DFT results

RuRhO4 (space group Cmmm) by r2SCAN meta-GGA => ΔHf -1.10 eV atom⁻¹
FeBO3 (space group P6_3/mmc) by r²SCAN+U => ΔHf -2.05 eV atom⁻¹
Ga4Pd3NiLa2 (space group P-4m2) by r2SCAN meta-GGA => ΔHf -0.78 eV atom⁻¹
YV5Co3 (space group Pmm2) by r2SCAN meta-GGA => ΔHf -0.11 eV atom⁻¹
K2PbMo2O8 (space group R-3m) by GGA-PBEsol => ΔHf -2.02 eV atom⁻¹
Sn2Cu5ZnCa4 (space group Amm2) by HSE06 hybrid DFT (remark: doubtful: it includes the strain energy of another functional's geometry) => ΔHf -0.29 eV atom⁻¹
Fe2SnGe (space group P-3m1) by r2SCAN meta-GGA => ΔHf 0.04 eV atom⁻¹
Cd2AuAg (space group Fm-3m) by r2SCAN meta-GGA => ΔHf -0.16 eV atom⁻¹